Calculated properties

HfMnO₃ (space group R-3, No. 148) | HSE | unit-cell volume (hexagonal axes) 366.2 Å³ | number of atoms in the cell 30 | volume per atom 12.21 Å³
CaBi2TiO6 (space group P-6m2) | GGA-PBEsol | unit-cell volume (Z = 1) 148.5 Å³